{"compound": "Ca₃In₂Ge₃", "space_group": "No. 63", "method": "r2SCAN", "Bader partial charge averaged over Ca sites [e]": 1.36, "Bader partial charge averaged over In sites [e]": -0.13, "Bader partial charge averaged over Ge sites [e]": -1.27}
{"compound": "chromium(III) fluoride", "space_group": "No. 62", "method": "r2SCAN+U", "Bader partial charge averaged over Cr sites [e]": 2.11, "Bader partial charge averaged over F sites [e]": -0.70}
{"compound": "Ca₃Mg₂Ni₇", "space_group": "No. 166", "method": "r2SCAN", "Bader partial charge averaged over Ca sites [e]": 1.27, "Bader partial charge averaged over Mg sites [e]": 1.45, "Bader partial charge averaged over Ni sites [e]": -0.96}
{"compound": "YbBi2O4Cl", "space_group": "P4/mmm", "method": "r2SCAN", "Bader partial charge averaged over Yb sites [e]": 2.20, "Bader partial charge averaged over Bi sites [e]": 1.89, "Bader partial charge averaged over O sites [e]": -1.30, "Bader partial charge averaged over Cl sites [e]": -0.78}
{"compound": "VMnRuGa", "space_group": "F-43m", "method": "r2SCAN", "Bader partial charge averaged over V sites [e]": 0.94, "Bader partial charge averaged over Mn sites [e]": 0.21, "Bader partial charge averaged over Ru sites [e]": -1.14, "Bader partial charge averaged over Ga sites [e]": -0.01}
{"compound": "garnet-type Ca₃Fe₂Ge₃O₁₂", "method": "r2SCAN+U", "Bader partial charge averaged over Ca sites [e]": 1.62, "Bader partial charge averaged over Fe sites [e]": 1.99, "Bader partial charge averaged over Ge sites [e]": 2.43, "Bader partial charge averaged over O sites [e]": -1.34}
{"compound": "C₆H₂KN₃O₇", "space_group": "No. 11", "method": "r2SCAN+rVV10", "Bader partial charge averaged over K sites [e]": 0.90, "Bader partial charge averaged over C sites [e]": 0.33, "Bader partial charge averaged over O sites [e]": -0.60, "Bader partial charge averaged over N sites [e]": 0.33, "Bader partial charge averaged over H sites [e]": 0.17}
{"compound": "Rb₂LiNpS₄", "space_group": "No. 10", "method": "r2SCAN+rVV10", "Bader partial charge averaged over Rb sites [e]": 0.79, "Bader partial charge averaged over Li sites [e]": 0.91, "Bader partial charge averaged over Np sites [e]": 2.04, "Bader partial charge averaged over S sites [e]": -1.14}
{"compound": "CuCr4VSe8", "space_group": "F-43m", "method": "r2SCAN", "Bader partial charge averaged over Cu sites [e]": 0.48, "Bader partial charge averaged over Cr sites [e]": 1.26, "Bader partial charge averaged over V sites [e]": 1.38, "Bader partial charge averaged over Se sites [e]": -0.86}
{"compound": "Ba3Ga3N5", "space_group": "P-1", "method": "r2SCAN", "Bader partial charge averaged over Ba sites [e]": 1.39, "Bader partial charge averaged over Ga sites [e]": 1.48, "Bader partial charge averaged over N sites [e]": -1.73}
{"compound": "La2Zn3Sn3", "space_group": "Pmmm", "method": "r2SCAN", "Bader partial charge averaged over La sites [e]": 1.29, "Bader partial charge averaged over Zn sites [e]": -0.28, "Bader partial charge averaged over Sn sites [e]": -0.59}
{"compound": "Sc₅In₂Bi₂", "space_group": "No. 64", "method": "r2SCAN+rVV10", "Bader partial charge averaged over Sc sites [e]": 1.46, "Bader partial charge averaged over In sites [e]": -1.92, "Bader partial charge averaged over Bi sites [e]": -1.73}
{"compound": "Zr2CoCu", "space_group": "P4/mmm", "method": "r2SCAN", "Bader partial charge averaged over Zr sites [e]": 1.32, "Bader partial charge averaged over Co sites [e]": -1.36, "Bader partial charge averaged over Cu sites [e]": -1.28}
{"compound": "Sc₂At₃", "space_group": "No. 12", "method": "r2SCAN+rVV10", "Bader partial charge averaged over Sc sites [e]": 0.98, "Bader partial charge averaged over At sites [e]": -0.65}
{"compound": "Fr₂SiSe₄", "space_group": "No. 12", "method": "r2SCAN+rVV10", "Bader partial charge averaged over Fr sites [e]": 0.81, "Bader partial charge averaged over Si sites [e]": 2.25, "Bader partial charge averaged over Se sites [e]": -0.97}
{"compound": "Cs₂OsCl₄F₂", "space_group": "No. 139", "method": "r2SCAN+rVV10", "Bader partial charge averaged over Cs sites [e]": 0.89, "Bader partial charge averaged over Os sites [e]": 1.82, "Bader partial charge averaged over Cl sites [e]": -0.57, "Bader partial charge averaged over F sites [e]": -0.66}
{"compound": "mercury peroxide", "space_group": "No. 61", "method": "r2SCAN+rVV10", "Bader partial charge averaged over Hg sites [e]": 1.08, "Bader partial charge averaged over O sites [e]": -0.54}
{"compound": "Sc₄GeAs₃", "space_group": "No. 221", "method": "r2SCAN", "Bader partial charge averaged over Sc sites [e]": 1.64, "Bader partial charge averaged over Ge sites [e]": -1.58, "Bader partial charge averaged over As sites [e]": -1.65}
{"compound": "Ra₄RhI₄", "space_group": "No. 12", "method": "r2SCAN+rVV10", "Bader partial charge averaged over Ra sites [e]": 1.30, "Bader partial charge averaged over Rh sites [e]": -1.96, "Bader partial charge averaged over I sites [e]": -0.81}
{"compound": "CaAuGe", "space_group": "No. 44", "method": "r2SCAN", "Bader partial charge averaged over Ca sites [e]": 1.41, "Bader partial charge averaged over Au sites [e]": -1.06, "Bader partial charge averaged over Ge sites [e]": -0.35}
{"compound": "K₂Li₂CeS₄", "space_group": "No. 12", "method": "r2SCAN", "Bader partial charge averaged over K sites [e]": 0.83, "Bader partial charge averaged over Li sites [e]": 0.87, "Bader partial charge averaged over Ce sites [e]": 1.96, "Bader partial charge averaged over S sites [e]": -1.34}
{"compound": "Y₆SeO₁₂", "space_group": "No. 148", "method": "r2SCAN", "Bader partial charge averaged over Y sites [e]": 2.23, "Bader partial charge averaged over Se sites [e]": 2.80, "Bader partial charge averaged over O sites [e]": -1.35}
{"compound": "PrNi2Bi2", "space_group": "P4/nmm", "method": "r2SCAN", "Bader partial charge averaged over Pr sites [e]": 1.53, "Bader partial charge averaged over Ni sites [e]": -0.41, "Bader partial charge averaged over Bi sites [e]": -0.36}
{"compound": "Fe3O2F4", "space_group": "P1", "method": "r2SCAN+U", "Bader partial charge averaged over Fe sites [e]": 1.86, "Bader partial charge averaged over O sites [e]": -1.21, "Bader partial charge averaged over F sites [e]": -0.79}